When SrRhAs [P2₁3] is calculated with DFT-r2SCAN, the cell volume per atom is 23.2 Å3/atom.